First-principles data

- Y4GeAs3 [Pm-3m]: DFT-r2SCAN n(Y 4d) per atom summed over filled states 1.9, n(Ge 4s) per atom summed over filled states 1.4, barycentre of the filled part of the Ge 4s band referenced to the Fermi energy -7.60 eV, n(Ge 4p) per atom summed over filled states 3.1, barycentre of the filled part of the Ge 4p band referenced to the Fermi energy -1.10 eV, n(As 4s) per atom summed over filled states 1.5
- Sb10Se3 [R-3m]: r²SCAN+rVV10 rms atomic displacement of antimony per Cartesian direction at 298 K 0.119 Å, rms atomic displacement of selenium per Cartesian direction at 298 K 0.117 Å
- Rb3PaO4 [P2/c]: DFT-r2SCAN E above hull 0.0 meV per atom, cohesive energy 5.12 eV atom⁻¹, calculated density 5.59 g/cc, SOC-corrected formation energy -2.637 eV atom⁻¹
- hafnium germanate [C2221]: B3LYP calculated electronic band gap 6.44 eV
- Mg3ZnO4 [Cmmm], Li on Zn's site, in the growth that favours it most: r²SCAN with HSE06 band edges (remark: further charges may be stable) formation energy in the +1 charge state with the Fermi level at the valence band maximum 1.85 eV, formation energy in the 0 charge state with the Fermi level at the valence band maximum 0.95 eV, formation energy in the -1 charge state with the Fermi level at the valence band maximum 2.02 eV
- Y7In2Se3 [C2/m]: DFT-PBEsol (remark: doubtful: the cell and its end members may not have kept one structure) mixing energy relative to In3Se and Y3Se in the R-3m structure -299.2 meV per atom
- BeInAlSe4 [I-4]: DFT-r2SCAN average volume per atom 24.1 Å³/atom
- 2H-tungsten disulfide [P63/mmc], N–Ta complex (N_S–Ta_W): DFT-HSE06 defect magnetic moment μ in the q = 0 state 0 μB, defect magnetic moment μ in the q = -1 state 1 μB, defect magnetic moment μ in the q = -2 state 0 μB